DFT results

Task: estimate the SevenNet-0 (machine-learned potential) result for Mo4N3 (I4/mmm).
Answer: volume of the unit cell (14 atoms) 158.1 Å³

Task: estimate the PET-MAD-S 1.6+D3(BJ) (machine-learned potential) result for In6Te2SeS3 (Cm, No. 8).
Answer: volume of the unit cell 713.2 Å³ and number of atoms in the cell 24